Sr₁₆PtTe₁₅O₆₄ in P2
functional: r2SCAN
cell volume: 1477 Å³
number of formula units Z: 1

CsAgBr₂ in P4/mmm
functional: LDA
cell volume: 132.6 Å³
number of formula units Z: 1

Pb₅Ge₃O₁₁ in P3
functional: optB86b-vdW
cell volume: 978.7 Å³
number of formula units Z: 3

3R-MoS₂
functional: PBE+D3(BJ)
cell volume (hexagonal axes): 154.5 Å³
number of formula units Z: 3
volume per atom: 17.17 Å³

Zr₃FeAl₃Si₂ in P6̄2m
functional: r2SCAN
cell volume: 148.1 Å³
number of formula units Z: 1

Ba₂Ag₃InSb₄ in P4̄m2
functional: r2SCAN+rVV10
cell volume (Z = 1): 281.0 Å³

InAl₃As₂P₂ in P3m1
functional: rMS-RPBEl
cell volume (8 atoms): 187.8 Å³
volume per atom: 23.47 Å³

MoIr4Rh2Ga in P4/mmm
functional: PET-MAD-S 1.6 (machine-learned potential)
cell volume (Z = 1): 113.1 Å³

Hg₂SeTe in P4/mmm
functional: PBEsol
cell volume: 100.5 Å³
number of formula units Z: 1

CdAl in R3̄m
functional: PBE
cell volume (hexagonal axes): 119.5 Å³
number of formula units Z: 3
volume per atom: 19.92 Å³

AlBiTe in Pnma
functional: PET-OMat-S (machine-learned potential)
cell volume: 405.4 Å³
number of atoms in the cell: 12
volume per atom: 33.78 Å³

VGe₂ in P6₂22
functional: MS-PBEl
cell volume: 129.6 Å³
number of atoms in the cell: 9